Simulation summary

compound, space group, experiment, method, remark, E_f [eV per atom]
RaPb₂S₃, Immm, -, r²SCAN+rVV10, -, -1.18
Sc₄N₃Br, P6₃/mmc, -, r²SCAN+rVV10, -, -1.94
NiCoO2, R-3m, -, RPA@PBEsol, doubtful: it includes the strain energy of another functional's geometry, -0.88
Rb₂MnZr₃O₈, R3m, -, r²SCAN+U, -, -3.06
TlAg₂LaCl₆, R3, -, r²SCAN+rVV10, -, -1.59
Na₂HgIn₂I₆, P1̄, -, r²SCAN+rVV10, -, -0.79
HfPdNiAl, F4̄3m, -, TM, doubtful: it includes the strain energy of another functional's geometry, -0.66
Sc₂(SO₄)₃, R3̄c, "Sc2(SO4)3 (R-3): formation enthalpy = -881 kcal/mol, or -2.247 eV/atom (298 K, solution calorimetry)", HSE, -, -2.20
Cu₈AgAu, P2/m, -, HSE, -, 0.05
Lu₂Ni₂Al, Immm, -, r²SCAN, -, -0.58
ZnGe₁₂Si₁₆P₃, P1, -, r²SCAN, -, 0.02
LaSc₂Zn₃, P4/mmm, -, r²SCAN, -, -0.35